{"formula": "gadolinium vanadate", "sg": "I4₁/amd", "xc": "revPBE+D3", "volume of the unit cell (24 atoms) [Å³]": 331.4}
{"formula": "calcium orthovanadate", "sg": "R3̄m", "xc": "r2SCAN meta-GGA", "unit cell volume (hexagonal axes) [Å³]": 540.9, "number of formula units Z": 3}
{"formula": "C16 Al₂Cu", "xc": "PET-OMAD-S (machine-learned potential)", "volume of the conventional unit cell (Z = 4) [Å³]": 173.5}
{"formula": "Ge₂SiSn", "sg": "P4̄m2", "xc": "GGA-PBEsol", "unit cell volume [Å³]": 98.85, "number of formula units Z": 1}
{"formula": "AlAu₂FeO₄", "sg": "R3̄m", "xc": "PET-OMat-S (machine-learned potential)", "unit cell volume (hexagonal axes, 24 atoms) [Å³]": 279.8}
{"formula": "Fe₂PdZn", "sg": "P4/mmm", "xc": "GGA-PBEsol", "remark": "not the ground state", "unit cell volume (4 atoms) [Å³]": 51.61}
{"formula": "HgNbRh₂", "sg": "I4/mmm", "xc": "DFT-LDA", "cell volume V (Z = 2) [Å³]": 123.2, "volume per atom [Å³]": 15.40}
{"formula": "SSeTe₂Zn₄", "sg": "Pmm2", "xc": "Stillinger-Weber (force field)", "volume of the unit cell [Å³]": 199.5, "number of formula units Z": 1}
{"formula": "Be2Zn3Se4Te", "sg": "R3m", "xc": "r²SCAN+D4", "volume of the unit cell (hexagonal axes) [Å³]": 641.5, "number of formula units Z": 3}
{"formula": "ScYN2", "sg": "P3m1", "xc": "GGA-PBE", "volume of the conventional unit cell (Z = 3) [Å³]": 157.4}
{"formula": "GeOYb₃", "sg": "Pnma", "xc": "r2SCAN meta-GGA", "unit cell volume [Å³]": 406.2, "number of atoms in the cell": 20}
{"formula": "CsInO₂", "sg": "R3̄m", "xc": "PBEsol+D3", "unit cell volume (hexagonal axes, 12 atoms) [Å³]": 198.0}
{"formula": "Bi₃Mg₂O₁₄Sb₃", "sg": "P1", "xc": "r2SCAN meta-GGA", "volume of the unit cell (Z = 1) [Å³]": 285.3}
{"formula": "Cl₃K₂Tl", "sg": "Cmmm", "xc": "PBE0", "volume of the conventional unit cell [Å³]": 675.1, "number of formula units Z": 4}
{"formula": "CuBO2", "sg": "I-42d", "xc": "r²SCAN+D3(BJ)-ATM", "volume of the conventional unit cell (16 atoms) [Å³]": 127.5}
{"formula": "C₂V₂Zr", "sg": "Immm", "xc": "HSE06 hybrid DFT", "unit cell volume (Z = 2) [Å³]": 120.7}
{"formula": "Au₃PdZr₂", "sg": "P4mm", "xc": "GGA-PBEsol", "unit cell volume (6 atoms) [Å³]": 107.2, "volume per atom [Å³]": 17.87}
{"formula": "MgO₆SiY₂", "sg": "R3̄", "xc": "GGA-PBEsol", "cell volume (hexagonal axes) [Å³]": 306.3, "number of formula units Z": 3}
{"formula": "CaLuNi", "sg": "Cmcm", "xc": "r2SCAN meta-GGA", "unit cell volume [Å³]": 310.3, "number of atoms in the cell": 12}
{"formula": "CrN₂Ti", "sg": "P4/mmm", "xc": "GGA-PBE", "unit-cell volume [Å³]": 36.84, "number of atoms in the cell": 4}
{"formula": "Fe2PtNi", "sg": "Pmmm", "xc": "MACE-MPA-0 (machine-learned potential)", "cell volume V [Å³]": 51.48, "number of atoms in the cell": 4}
{"formula": "AuCsNa₂O₂", "sg": "Pnnm", "xc": "r2SCAN meta-GGA", "unit-cell volume [Å³]": 239.2, "number of formula units Z": 2, "volume per atom [Å³]": 19.93}
{"formula": "BZO", "sg": "Imma", "xc": "rigid-ion Morse (force field)", "volume of the unit cell (20 atoms) [Å³]": 295.6, "volume per atom [Å³]": 14.78}
{"formula": "calcium chlorite", "sg": "Ccce", "xc": "r²SCAN+rVV10", "volume of the conventional unit cell [Å³]": 392.0, "number of formula units Z": 4, "volume per atom [Å³]": 14.00}
{"formula": "InGa2BN4", "sg": "R3m", "xc": "r2SCAN meta-GGA", "unit cell volume (hexagonal axes, 24 atoms) [Å³]": 264.6}
{"formula": "As₂GaIn₃NSb", "sg": "Cm", "xc": "r2SCAN meta-GGA", "cell volume V [Å³]": 398.1, "number of formula units Z": 2}
{"formula": "AgAsCu₂Te₄", "sg": "I4̄2m", "xc": "rev-vdW-DF2", "volume of the unit cell [Å³]": 471.5, "number of atoms in the cell": 16}
{"formula": "FO₄Tb₃", "sg": "R3̄m", "xc": "r2SCAN meta-GGA", "unit cell volume (hexagonal axes, Z = 6) [Å³]": 649.4}
{"formula": "MgZn3O4", "sg": "Pm", "xc": "GGA-PBE", "conventional cell volume (8 atoms) [Å³]": 98.74, "volume per atom [Å³]": 12.34}
{"formula": "germanium diselenide", "sg": "P4₂/nmc", "xc": "r2SCAN meta-GGA", "unit cell volume [Å³]": 779.0, "number of formula units Z": 8, "volume per atom [Å³]": 32.46}
{"formula": "AlGaS₃", "sg": "Cm", "xc": "GGA-PBEsol", "volume of the unit cell (Z = 4) [Å³]": 375.9, "volume per atom [Å³]": 18.79}
{"formula": "VPt2Se4Te2", "sg": "C2/m", "xc": "SCAN+rVV10", "cell volume V (Z = 2) [Å³]": 404.7, "volume per atom [Å³]": 22.49}